First-principles data

r2SCAN+rVV10 run on orthorhombic YAuSnTe3 (Pnma) finished: cell volume per atom = 29.5 A^3/atom
r2SCAN+rVV10 run on rhombohedral TlSnBr3 (R3c) finished: density of states effective mass for electrons = 3.3 mₑ, conduction band effective density of states Nc at 300 K = 1.5e+20 cm⁻³, CB1–CB2 separation = 0.00 eV, hole effective mass = 2.4 mₑ, hole DOS mass mdh = 2.1 mₑ, effective density of states in the valence band at 300 K = 7.4e+19 cm⁻³
rev-vdW-DF2 run on Mn3PtNi2 (Pmma) finished: net spin moment = 2.13 μ_B/atom
r2SCAN+DMFT at 600 K with a fixed double counting run on Zr3Co2Ni2Sn3 (I-4m2), double counting: fixed, bands: r2scan, kelvin: 600 finished: proportion of states on the magnetic ions at the poorer edge of the DMFT band gap, defined as 0 if the gap is absent or set by a broad band = 0.00 %
r2SCAN meta-GGA run on monoclinic Ca3Ga4Ge2 (C2/m), (2 0 1) surface, terminated by Ga over GaGe finished: vacuum work function = 4.78 eV
r2SCAN+rVV10 run on monoclinic CaGa2O4 (calcium gallate) (P21) finished: net spin moment = 0.00 μ_B/atom
r2SCAN+D3(BJ) run on trigonal ZrSnPtS6 (P3m1) (remark: without LO-TO splitting) finished: ω_max(Γ) = 368 cm^-1
HSE06 + SOC run on cubic Y3Cu3Sb4 (I-43d), conduction electrons finished: maximum power factor per unit relaxation time (PF/τ) at 300 K = 3.9 ×10¹⁰ W/(m K² s), maximum power factor per unit relaxation time (PF/τ) at 600 K = 10 ×10¹⁰ W/(m K² s), maximum power factor per unit relaxation time (PF/τ) at 900 K = 20 ×10¹⁰ W/(m K² s)